GGA-PBEsol predicts that HgFe [P4/mmm] (remark: not the ground state) has a DOS near EF (about ±0.4 eV) of 1.603 states/eV per atom, a Γ-point frequency of the computational cell's topmost phonon branch of 186.2 1/cm, a highest spin moment of any atom of 2.679 μB, a magneto-crystalline anisotropy energy per atom (positive values indicate an easy axis) of 0.044 meV atom⁻¹, a magnetocrystalline anisotropy energy density (positive for an easy axis) of 0.442 MJ/m³ and a μ_orb of the most magnetic element of 0.124 μB.
rSCAN predicts that trigonal NbTa5S6 [P-31m, No. 162] has a DOS near EF (about ±0.4 eV) of 0.574 states/eV per atom.
optB86b-vdW gives Ti substituting for Ge in Hf3Ge2 [P4/mbm] (1 in 12) a DOS near EF (about ±0.4 eV) of 0.685 states/eV per atom.
r²SCAN gives orthorhombic Pd5P [Cmme, No. 67] a DOS near EF (about ±0.4 eV) of 0.805 states/eV per atom.
r²SCAN predicts that trigonal GeSi8C3 [P3m1, No. 156] has a DOS near EF (about ±0.4 eV) of 0.157 states/eV per atom.
r²SCAN+SOC predicts that a Zn atom occupying an Al lattice site (Zn(Al)) (next to 6 Al, 2 Cu, 1 Mo and 3 W) in tetragonal ordered W1.5Mo0.5CuAl5 [P4/mmm, No. 123] (1 out of 20) has a DOS near EF (about ±0.4 eV) of 0.167 states/eV per atom.
DFT-LDA predicts that Pd4Al3In5 [P-43m] has a DOS near EF (about ±0.4 eV) of 0.388 states/eV per atom and an enthalpy of mixing ΔH_mix from the Fm-3m end members PdAl2 and PdIn2 of 47.16 meV atom⁻¹.
OFR2 gives a Cu atom occupying a Ta lattice site (Cu(Ta)) (3-fold site) in hexagonal tantalum mononitride [P-62m, No. 189] (1 out of 18) a DOS near EF (about ±0.4 eV) of 0.202 states/eV per atom.
SCAN+rVV10 gives Si4C3Sn [Cm] a DOS near EF (about ±0.4 eV) of 0.108 states/eV per atom.
GGA-PBEsol gives cubic AgPdSrBa [F-43m, No. 216] a DOS near EF (about ±0.4 eV) of 0.518 states/eV per atom.
SG4 predicts that tetragonal CrRe4Si3 [I4/mcm, No. 140] has a DOS near EF (about ±0.4 eV) of 0.784 states/eV per atom.
SOGGA gives trigonal Zr5Te6 [P-3m1, No. 164] a DOS near EF (about ±0.4 eV) of 0.573 states/eV per atom.
DFT-LDA gives trigonal GaBNSb [P3m1, No. 156] a DOS near EF (about ±0.4 eV) of 0.147 states/eV per atom.
r²SCAN+SOC gives rhombohedral TaHf2VC4 [R-3m, No. 166] a DOS near EF (about ±0.4 eV) of 0.320 states/eV per atom.
GGA-PBEsol predicts that tetragonal Pb2Mn [I4/mcm, No. 140] (remark: not the ground state) has a DOS near EF (about ±0.4 eV) of 0.768 states/eV per atom, a spin polarization near the Fermi level of -28.12 %, an isotropic shear modulus μ (Hill approximation) of 26.44 GPa, a Hill Young's modulus EH of 66.42 GPa, an elastic tensor component C11 of 77.28 GPa and an elastic tensor component C12 of 25.78 GPa.
vdW-DF2 predicts that neutral N in an interstitial position (N(i)) in tetragonal InPt6Ti [P4/mmm, No. 123] (32-atom supercell) has a DOS near EF (about ±0.4 eV) of 0.508 states/eV per atom.
optB88-vdW gives tetragonal Mo2W5Nb [P42/mmc, No. 131] a DOS near EF (about ±0.4 eV) of 0.481 states/eV per atom.
MS0 gives cubic SnNiRe [P-43m, No. 215] (15 GPa) a DOS near EF (about ±0.4 eV) of 0.812 states/eV per atom, a spin polarization near the Fermi level of 4.22 % and a highest spin moment of any atom of 0.316 μB.
OFR2 gives a neutral Ti monovacancy (V(Ti)) (site 2 of 3) in monoclinic Ni4MoTi3Si4 [Pm, No. 6] (24-atom supercell) a DOS near EF (about ±0.4 eV) of 0.571 states/eV per atom.
optB88-vdW predicts that orthorhombic ordered LaScHf0.5Zr0.5Pt2 [C222, No. 21] has a DOS near EF (about ±0.4 eV) of 0.846 states/eV per atom.
GGA-PBEsol predicts that tetragonal GaAg3Mg4 [P4/mmm, No. 123] (remark: doubtful) has a DOS near EF (about ±0.4 eV) of 0.280 states/eV per atom.
HISS gives a Zr atom occupying a La lattice site (Zr(La)) in hexagonal HfLa3Sb5 [P63/mcm, No. 193] (1 out of 12) (remark: doubtful: the average over energy may be far from the value at the Fermi level itself, and can even change the other way) a DOS near EF (about ±0.4 eV) of 0.235 states/eV per atom.
DFT-LDA gives tetragonal Al6MnLa [P4/mmm, No. 123] (in the ferromagnetic phase) a DOS near EF (about ±0.4 eV) of 0.606 states/eV per atom, a spin polarization near the Fermi level of -34.27 % and a highest spin moment of any atom of 1.782 μB.
r²SCAN gives Ir substituting for Co (next to 7 Si) in Ru3Co5Si8 [R3] (1 in 10) (remark: doubtful: the average over energy may be far from the value at the Fermi level itself, and can even change the other way) a DOS near EF (about ±0.4 eV) of 0.302 states/eV per atom.